Simulation summary

PET-OMAD-S (machine-learned potential) gives W2O3Te3 (Cmmm, orthorhombic) a unit-cell volume (16 atoms) of 368.5 Å³ and a volume per atom of 23.03 Å³.
DFT-r2SCAN predicts that Cd15MnSi16N32 (P1, triclinic) has a unit cell volume (Z = 1) of 754.6 Å³ and a volume per atom of 11.79 Å³.
rVV10 gives C10H8Br2Cl2N2Pt (P-1) a unit cell volume (Z = 1) of 320.5 Å³.
r2SCAN+rVV10 predicts that AgBiSe2 (P-3m1, trigonal) has a cell volume V of 99.04 Å³ and a number of formula units Z of 1.